| Formula | Symmetry | Method | Result |
|---|---|---|---|
| TiSiC$_{2}$ | P3m1, #156 | PBE | unit-cell volume 47.29 Å³; number of atoms in the cell 4 |
| yttrium scandium aluminum nitride (Y$_{2}$Sc$_{2}$Al$_{3}$N$_{7}$) | R$\bar{3}$m, #166 | PET-OMat-S (machine-learned potential) | volume of the unit cell (hexagonal axes, Z = 3) 465.9 Å³ |
| strontium lead zirconium selenide (Sr$_{3}$PbZr$_{4}$Se$_{12}$) | Pm, #6 | r2SCAN | volume of the unit cell 528.5 Å³; number of atoms in the cell 20; volume per atom 26.43 Å³ |
| potassium indium telluride (KInTe$_{2}$) | I4/mcm, #140 | HSEsol | volume of the unit cell 536.0 Å³; number of atoms in the cell 16 |
| Hg4SSeTe2 | Pm | PBE+D3(BJ) | cell volume (8 atoms) 254.3 Å³ |
| lanthanum copper indium oxide (LaCu$_{2}$InO$_{4}$) | P$\bar{3}$m1, #164 | PBEsol | volume of the conventional unit cell (Z = 1) 126.9 Å³; volume per atom 15.86 Å³ |
| Ge2Zn2STe3 | P4/mmm | vdW-DF2 | cell volume 225.6 Å³; number of formula units Z 1; volume per atom 28.20 Å³ |
| Rb$_{3}$AuSn$_{4}$ intermetallic | Pmmn, #59 | r2SCAN | unit-cell volume (16 atoms) 636.8 Å³ |
| CsCl-type RuTi | - | r2SCAN | volume of the conventional unit cell 28.84 Å³; number of atoms in the cell 2 |
| Cu4CrFeSi2Se8 | Amm2 | PBEsol | cell volume V 661.5 Å³; number of atoms in the cell 32 |
| cerium aluminum silicide (Ce$_{3}$Al$_{4}$Si$_{6}$) | P$\bar{3}$m1, #164 | r2SCAN | unit cell volume (Z = 1) 272.9 Å³ |
| KSrWNbO$_{6}$ | F$\bar{4}$3m, #216 | PBE | unit cell volume (40 atoms) 518.1 Å³; volume per atom 12.95 Å³ |
| Sr$_{3}$GeO | Pnma, #62 | r2SCAN | volume of the conventional unit cell 515.6 Å³; number of atoms in the cell 20; volume per atom 25.78 Å³ |
| Hf$_{4}$Zr$_{2}$SiGeO$_{16}$ | P$\bar{4}$m2, #115 | PBEsol | cell volume V 290.5 Å³; number of formula units Z 1; volume per atom 12.11 Å³ |
| lithium titanium nitride (Li$_{9}$Ti$_{20}$N$_{30}$) | C2, #5 | r2SCAN | unit cell volume 1123 Å³; number of atoms in the cell 118 |
| Sc$_{5}$Si$_{2}$Se$_{2}$ | Cmce, #64 | r2SCAN | unit cell volume (36 atoms) 694.8 Å³ |
| Mo$_{3}$SSe$_{2}$Te$_{3}$ | P3m1, #156 | r2SCAN+rVV10 | cell volume V 203.8 Å³; number of formula units Z 1 |
| InScAl2N4 | P3m1 | PET-MAD-S 1.6 (machine-learned potential) | unit-cell volume 101.1 Å³; number of formula units Z 1; volume per atom 12.64 Å³ |
| potassium tetrathioantimonate | I$\bar{4}$3m, #217 | PBE+D4 | volume of the unit cell (Z = 2) 456.1 Å³ |
| Ag$_{8}$InSn$_{2}$ intermetallic | C2/m, #12 | PBEsol | conventional cell volume (Z = 2) 403.2 Å³ |
| copper aluminum germanide (CuAlGe) | F$\bar{4}$3m, #216 | PET-MAD-S 1.6 (machine-learned potential) | unit cell volume 188.8 Å³; number of formula units Z 4 |
| lead hafnium oxide | P4mm, #99 | r2SCAN | unit cell volume 71.45 Å³; number of formula units Z 1 |
| PdCu3N | Pm-3m | PBEsol | cell volume V (Z = 1) 55.73 Å³ |
| titanium tin oxide (Ti$_{2}$Sn$_{3}$O$_{10}$) | Cmm2, #35 | r2SCAN | unit cell volume 685.2 Å³; number of atoms in the cell 60 |
| Ga$_{8}$SbAs$_{7}$ | F$\bar{4}$3m, #216 | r2SCAN | unit cell volume 1501 Å³; number of formula units Z 4 |
| BaSi | Cmcm | r2SCAN | cell volume V 253.0 Å³; number of formula units Z 4 |
| CrPt$_{5}$ intermetallic | Cmmm, #65 | PBEsol | cell volume V (12 atoms) 174.9 Å³; volume per atom 14.57 Å³ |
| Si$_{2}$CO$_{2}$ | P2$_{1}$, #4 | r2SCAN+rVV10 | unit cell volume 933.6 Å³; number of atoms in the cell 80; volume per atom 11.67 Å³ |
| monoclinic gallium sesquisulfide | Cc, #9 | TPSS | cell volume 449.7 Å³; number of atoms in the cell 20 |
| neodymium iridium oxide (Nd$_{6}$IrO$_{12}$) | R$\bar{3}$, #148 | r2SCAN | volume of the unit cell (hexagonal axes, Z = 3) 866.4 Å³ |
| Nb$_{12}$Se$_{3}$S | Fm$\bar{3}$, #202 | PBEsol | unit cell volume 1039 Å³; number of formula units Z 4 |
| rutile-type iridium dioxide | - | PBE | unit cell volume 65.28 Å³; number of atoms in the cell 6; volume per atom 10.88 Å³ |